Calculated properties

Bi3LaS6 in P2_1/m, electron transport
functional: r²SCAN + spin-orbit coupling
remark: The undoped crystal's own electrons and holes change the coefficient by 10 μV/K or more up to 10¹⁸ per cm³ at 900 K, and the second set's often at heavier doping and lower temperature too. Those values hang on the gap, and on giving electrons and holes the same relaxation time. r2SCAN usually makes a gap too narrow. HSE06 gives these bands a gap of 1.32 eV
Seebeck coefficient at 600 K and a carrier concentration of 1e+18 cm⁻³: -593 uV/K
Seebeck coefficient at 600 K and a carrier concentration of 1e+19 cm⁻³: -396 uV/K
Seebeck coefficient at 600 K and a carrier concentration of 1e+20 cm⁻³: -204 uV/K
Seebeck coefficient at 600 K and a carrier concentration of 1e+21 cm⁻³: -30 uV/K

Ca14NaB5N15 in P4/m
functional: DFT (r2SCAN)
remark: the magnetic order is undecided
net magnetic moment μ: 0.0 Bohr magnetons per atom

Ir2MnMg3 in Fd-3m
functional: DFT (r2SCAN)
second-order elastic constant C11: 185 GPa
second-order elastic constant C12: 65.0 GPa
second-order elastic constant C44: 66.1 GPa

CaTiN2 in Pmmn, holes
functional: HSE06 + spin-orbit coupling
maximum PF/τ at room temperature with a Seebeck coefficient of at least 100 μV/K in magnitude: 5.1 ×10¹⁰ W/(m K² s)
maximum PF/τ at 600 K with a Seebeck coefficient of at least 100 μV/K in magnitude: 28 ×10¹⁰ W/(m K² s)

LiMoO2 in F-43m
functional: strained cells' levels (r²SCAN, without spin-orbit coupling)
electron DP constant: 1.2 eV

Ga8RuU2 in P4/mmm
functional: DFT (r2SCAN)
electric field gradient (EFG) Vzz at ruthenium nuclei: -3.46 ×10²¹ V/m²
Ru quadrupolar asymmetry parameter ηQ: 0.00
size of the Ru NMR quadrupolar coupling CQ: 38.4 MHz
highest zero-field quadrupole resonance frequency of the Ru nuclei: 11.5 MHz

strontium zinc tungstate (Sr2ZnWO6) in Fm-3m
functional: DFT (r2SCAN)
pressure derivative of the band gap: -17.1 meV/GPa
calculated hydrostatic deformation potential of the gap (dE_g/dlnV): 2.62 eV
hydrostatic bulk modulus: 154 GPa

Ta2WVS8 in P-6m2, Bi substituting for Ta, 1 in 6
functional: r²SCAN+D3(BJ)
substitutional energy: 5.5 eV

HfSr3Ge2O9 in P-3m1
functional: DFT (r2SCAN)
energy above the convex hull: 36 meV atom⁻¹
cohesive energy Ec: 5.87 eV per atom
density: 6.80 g cm⁻³
DFT+SOC formation energy: -2.861 eV per atom

Fe3WSi2 in P4/mmm, uniaxial ε_[100] = +1.5%, ε⊥ = 0
functional: SevenNet-0 (machine-learned potential)
lowest ω_opt(Γ) (< 0 if imaginary): 94.47 cm⁻¹

Mg2Rh in C2/m
functional: OFR2
mean density of states in a window of roughly ±0.4 eV centred on EF: 0.337 states/eV per atom

In4PdYb in Cmcm
functional: DFT (r2SCAN)
density of states at the Fermi energy including spin-orbit interaction: 0.81 per eV per atom

ferroelectric orthorhombic hafnium oxide, H_i-Va_O complex
functional: DFT (r2SCAN)
complex binding energy ((Va_O–H_i)[+3] formed from Va_O[+2] + H_i[+1], positive means attraction): -0.14 eV
complex binding energy ((Va_O–H_i)[-1] formed from Va_O[0] + H_i[-1], positive means attraction): 0.76 eV
complex binding energy ((Va_O–H_i)[-3] formed from Va_O[-2] + H_i[-1], positive means attraction): 0.56 eV

Au3Pd2Mn3 in P-62m
functional: DFT (r2SCAN)
density of states at the Fermi energy including spin-orbit interaction: 0.28 per eV per atom

ordered YAs0.125P0.375Sb0.5 in I4/mmm
functional: DFT (PBEsol)
formation energy from the elements: -1.3 eV per atom

Mg2LaGe in P4/mmm
functional: DFT (r2SCAN)
average interband dielectric loss factor ε″ over the 800–2500 nm band: 22

silver indium telluride (AgInTe2) in I-42d, Va_In[0], in the indium-rich limit
functional: r²SCAN+rVV10
formation energy before relaxation: 3.46 eV

Ni2WTi3 in P4/mmm
functional: PET-OMat-S (machine-learned potential)
c44: 52.63 GPa
VRH Poisson's ratio: 0.354
longitudinal sound velocity vl (polycrystalline): 5.144 km s⁻¹
transverse elastic wave velocity in the polycrystal: 2.447 km s⁻¹
Debye temperature from elastic constants: 336.3 K

YBaBO4 in P2_1/m
functional: DFT (r2SCAN)
dNN(B–O): 1.47 Å
dNN(Y–O): 2.26 Å
dNN(Ba–O): 2.65 Å

ScHfZn in I4mm
functional: DFT (r2SCAN)
formation energy from the elements: -0.2 eV per atom

OsOCl2 in Immm
functional: r²SCAN+rVV10
mean Os on-site force constant: 476 N/m
mean O on-site force constant: 334 N/m
mean Cl on-site force constant: 128 N/m

enargite Cu3AsS4, Mn_Cu, Wyckoff site 4b, x = 0.25, y = 0.33, z = 0.5, growth conditions minimizing the defect formation energy
functional: r²SCAN with HSE06 band edges
remark: further charges may be stable
E_form (EF at midgap): 2.80 eV

Ta2Pt3Se8 in Pbam
functional: r²SCAN shifted to the HSE06 gap
n∞: 3.44
optical dielectric constant: 11.8
optical constant n at 589 nm: 3.61
static electronic birefringence: 0.038
birefringence at a wavelength of 589 nm: 0.152
threshold energy for direct absorption of 1 per micrometer: 1.38 eV

WYN3 in Pm, at a temperature of 300 K
functional: DFT (r2SCAN)
100 × F_cubic/F_harmonic at classical thermal displacements: 13
Γ_4ph as a percentage of Γ_total for heat-carrying phonons: 4
coherence contribution to lattice thermal conductivity in percent: 1